Calculated properties

crystal	symmetry	system	method	remark	result
NdCuW$_{2}$O$_{8}$(-111) surface	P-1	terminated by O over O	r2SCAN meta-GGA	-	outward relaxation of surface O atoms relative to the slab center -0.78 angstrom
La$_{2}$MoO$_{6}$(112) surface	I4$_{1}$/acd	terminated by O over 2 La, from the bulk band edges	HSE06 hybrid DFT	-	surface ionization energy 6.14 eV
CsSbN$_{2}$	Fd-3m	under 2 GPa	MACE-MPA-0 (machine-learned potential)	-	mean atomic volume 22.2 A^3/atom
NbCrGe	P-62m	-	r2SCAN with spin–orbit coupling	-	magnetization due to electron spin 0.59 T
gadolinite-(Y) (Y$_{2}$Be$_{2}$FeSi$_{2}$O$_{10}$)	-	-	r2SCAN+U	-	K/G 1.71; longitudinal wave velocity 8.00 km s⁻¹; sound velocity v$_{T}$ (shear mode) 4.58 km s⁻¹; average speed of sound 5.09 km s⁻¹; Debye temp. 694 K; minimum lattice contribution to the thermal conductivity 2.0 W/m-K
Sr$_{2}$SnI$_{6}$	C2/m	(001) biaxial strain, ε = -1.5%	r2SCAN+rVV10	-	calculated E$_{gap}$ 2.67 eV
germanium dioxide	Ama2	-	r2SCAN meta-GGA	-	m$_{h}$* (∥ a) 9.9 m_e; hole mass along the b-axis 13 m_e; hole eff. mass (c direction) 16 m_e
a-La–Si–O (18.2 at.% La, 18.2 at.% Si and 63.6 at.% O)	-	N$_\text{i}$ defect, mean across sites	HSE06 hybrid DFT	this method failed its lab check; a learned potential made the glass	(1+/0) charge transition level above the VBM 2.64 eV; (1+/0) charge transition level below the CBM 3.20 eV; (0/1−) charge transition level above the VBM 3.09 eV; (0/1−) charge transition level below the CBM 2.74 eV; (1−/2−) charge transition level above the VBM 3.77 eV; (1−/2−) charge transition level below the CBM 2.06 eV
fluorite-type cobalt disilicide	Fm-3m	-3% [111] uniaxial strain, lateral dimensions fixed	r2SCAN meta-GGA	-	ρλ figure of merit for basal-plane transport 9.219 10⁻¹⁶ Ω m²; bulk resistivity × MFP, c direction 9.082 10⁻¹⁶ Ω m²; elastic strain energy 12.81 meV atom⁻¹; uniaxial stress (tension positive) -11.20 GPa
Hf$_{3}$TiNi$_{6}$	Amm2	-	r2SCAN meta-GGA	-	formation energy per atom -0.43 eV/atom
YIn2F4	I4/mmm	-	r2SCAN meta-GGA	-	average volume of yttrium atoms by Bader partitioning 12.5 Å3; average volume of indium atoms by Bader partitioning 32.0 Å3; average volume of fluorine atoms by Bader partitioning 18.8 Å3
KNi$_{4}$O$_{8}$	I4/m	-	r2SCAN+U	-	site magnetic moment (max.) 0.55 μ_B; J$_{s}$ 0.09 T; absolute DOS spin polarization at E$_{F}$ 100 %; E(lowest non-FM order) − E(FM) 6 meV per magnetic atom
Pd$_{6}$Au$_{5}$Bi	Immm	-	r2SCAN meta-GGA	-	formation energy per atom -0.16 eV/atom
NiBiO$_{4}$(110) surface	I4$_{1}$md	7.1-Å-thick slab	HISS	doubtful: this k-mesh is coarse for a metal	surface ionization energy 8.51 eV
Ru$_{2}$PtNiAl$_{4}$(11-20) surface	R-3m	10.5-Å-thick slab	rev-vdW-DF2	doubtful: it includes the strain energy of another functional's geometry	E$_{surf}$ 1.99 J/m²
Hf$_{2}$ZrRh	P4/mmm	-	PET-MAD-S 1.6 (machine-learned potential)	-	Hill-averaged shear modulus G$_{H}$ 43.83 GPa; Young's modulus E in the Hill approximation 115.4 GPa; elastic stiffness c11 164.0 GPa; elastic stiffness c12 93.89 GPa; elastic stiffness c13 80.63 GPa; elastic stiffness c33 122.4 GPa